Calculated properties

According to HSE06 + spin-orbit coupling, electrons as charge carriers in Sr(OH)Cl·4H₂O (P1̄) has a thermoelectric power at 300 K and a carrier density of 1e+18 cm⁻³ of -407 μV/K, a thermoelectric power at 300 K and a carrier density of 1e+19 cm⁻³ of -216 μV/K and a thermoelectric power at 300 K and a carrier density of 1e+20 cm⁻³ of -70 μV/K.
According to DFT-r2SCAN, CaCu(SeO3)2 (C2/c) has an ω_max of 871 cm^-1, an average phonon wavenumber of 350 cm^-1, a Debye characteristic temperature from the first moment of the phonon spectrum of 671 K, a largest gap in the phonon spectrum of 71 cm^-1, a vibrational zero-point energy of 65.0 meV per atom and a specific isochoric heat capacity cv at T = 298 K of 0.536 kJ/(kg K).
At the DFT-r2SCAN level, L10 FeNi shows an elongation of the crystal's equilibrium form of 1.03, a flatness of the Wulff polyhedron of 1, a Wulff area ratio A_{hkl}/A_total for the dominant form of 40 %, a weighted surface energy of the Wulff shape of 2.49 J m-2, a 5 nm particle formation energy of 0.112 eV per atom and a Wulff crystal sphericity of 0.96.
At the r2SCAN+U level, NbVO4 (I41/a) shows an E_hull of 86 meV per atom and a ρ of 5.69 g/cc.
At the DFT-r2SCAN level, Sc₃CuGe₃ (C2/m) shows a reflectance at 450 nm of 47 %, a reflectance at 550 nm of 47 %, a reflectance at 633 nm of 48 % and a reflectance at 650 nm of 47 %.
According to DFT-PBEsol, NaMgBN2 (I-4m2) has a c13 of 54.00 GPa, a c33 of 111.2 GPa, a c44 of 7.42 GPa, a Poisson's ratio from the Hill-averaged bulk and shear moduli of 0.394, a longitudinal wave velocity of the polycrystalline aggregate of 6.927 km/s and a vt (polycrystal) of 2.902 km/s.
According to DFT-r2SCAN, Ti6Co2Ir (Immm) has a L* of 81, a redness (a*) of 0.00, a CIELAB b* (+ yellow, − blue) of 2 and a colour coordinate C* (CIELAB) of 2.
At the r2SCAN+U+rVV10 level, CuFe₂Cl₈ (C2/m) shows an E_hull of 88 meV per atom and a ρ of 2.81 g/cc.
At the r2SCAN+rVV10 with HSE06 band edges level, interstitial Te in HgZn2Te3 (Cc) shows a number of unpaired spins in charge state +2 of 0.00, a number of unpaired spins in charge state +1 of 1 and a number of unpaired spins in charge state 0 of 0.00.
At the DFT-r2SCAN level, LaY₇Sc₂ (Immm) shows a La 5d PDOS at EF (states/eV/La atom) of 1.00, a La 4f PDOS at EF (states/eV/La atom) of 0.15, an Y 4d PDOS at EF (states/eV/Y atom) of 1.01 and a Sc 3d PDOS at EF (states/eV/Sc atom) of 1.19.
At the Stillinger-Weber (force field) level, elemental silicon (Si) (C2/m) (+2.4% equibiaxial strain in (010)) shows a strain energy Es of 12.26 meV per atom and an avg. in-plane stress (+ = tension) of 3.757 GPa.
According to DFT-r2SCAN, NaLiNH (Pnma) has a number of 2p electrons per nitrogen atom in filled states of 4.7, a DOS-weighted average of E − E_VBM over occupied N 2p states of -1.62 eV, a number of 1s electrons per hydrogen atom in filled states of 0.3 and a DOS-weighted average of E − E_VBM over occupied H 1s states of -4.40 eV.
According to DFT-r2SCAN, Ti8ON3 (C2/m) has an ε2 at 3 eV excluding the intraband (Drude) term of 12 and an ε2 at 5 eV excluding the intraband (Drude) term of 7.9.
According to DFT-r2SCAN, HfTaW2Si2 (Fmm2) (remark: without LO-TO splitting) has a highest phonon wavenumber at q = 0 (without LO–TO splitting) of 457 cm^-1.
According to r2SCAN + spin-orbit coupling, free holes in Mg₂TeSe (I4̄2d) has a thermoelectric power at 600 K and a carrier density of 1e+18 cm⁻³ of 697 μV/K, a thermoelectric power at 600 K and a carrier density of 1e+19 cm⁻³ of 500 μV/K, a thermoelectric power at 600 K and a carrier density of 1e+20 cm⁻³ of 308 μV/K and a thermoelectric power at 600 K and a carrier density of 1e+21 cm⁻³ of 138 μV/K.
At the DFT-r2SCAN level, Ba₂YTiO₆ (Fm3̄m) shows an ε2 at 0.5 eV excluding the intraband (Drude) term of 2.7, an ε2 at 0.75 eV excluding the intraband (Drude) term of 0.98, an ε2 at 1 eV excluding the intraband (Drude) term of 0.32, an ε2 at 1.25 eV excluding the intraband (Drude) term of 0.18, an ε2 at 1.5 eV excluding the intraband (Drude) term of 0.22 and an ε2 at 2 eV excluding the intraband (Drude) term of 0.66.